Simulation summary

Q: What does r²SCAN give for Heusler Ni2ZrIn?
A: The D_calc is 8.72 g cm⁻³, the cohesive energy is 4.79 eV per atom and the density of states at the Fermi energy is 0.80 per eV per atom.